Computed values

| compound | space group | case | method | result |
|---|---|---|---|---|
| SbOBr | P4/nmm | (001) in-plane biaxial strain of +4.5%, no out-of-plane cell relaxation | OFR2 | hole conductivity effective mass (directional harmonic mean) 0.949 m_0 |
| Sn3GeO8 | Pmmm | -0.5% biaxial strain parallel to (010) | DFT-PBEsol | hole conductivity effective mass (directional harmonic mean) 1.497 m_0; strain energy 1.097 meV/atom; average in-plane stress (tensile positive) -2.624 GPa |
| Sc3InAlN5 | R3m | +1.5% biaxial strain parallel to (10-10) | DFT (r2SCAN) | hole conductivity effective mass (directional harmonic mean) 0.665 m_0; strain energy 6.409 meV/atom; average in-plane stress (tensile positive) 6.321 GPa |
| TeAsI | P2_1/m | +1.2% biaxial strain parallel to (100) | rev-vdW-DF2 | hole conductivity effective mass (directional harmonic mean) 0.488 m_0; strain energy 1.433 meV/atom; average in-plane stress (tensile positive) 0.589 GPa |